C2H18N18 in P-1
functional: r2SCAN+rVV10
cell volume: 314.6 Å³
number of atoms in the cell: 38

chiral clathrate Ba6Ge25
functional: revPBE+D3
unit-cell volume (Z = 4): 3053 Å³
volume per atom: 24.62 Å³

trigonal WV13Ta6S38 in P-3, trigonal
functional: DFT-r2SCAN
cell volume V: 1118 Å³
number of atoms in the cell: 58
volume per atom: 19.28 Å³

alpha-AgGaO2 in R-3m
functional: DFT-r2SCAN
unit-cell volume (hexagonal axes, Z = 3): 144.4 Å³

rhombohedral Bi3SbSe6 in R3m, rhombohedral
functional: vdW-DF3-opt2
conventional cell volume (hexagonal axes, 30 atoms): 851.2 Å³

TiIrO4 in Cmmm
functional: DFT-PBEsol
volume of the conventional unit cell (12 atoms): 126.3 Å³
volume per atom: 10.52 Å³

rhombohedral calcium indate (CaIn2O4) in R-3m, rhombohedral
functional: DFT (LDA)
unit cell volume (hexagonal axes): 303.4 Å³
number of atoms in the cell: 21

Ca2SnTiO6 in P4/mmm
functional: DFT-PBE
cell volume V: 127.3 Å³
number of atoms in the cell: 10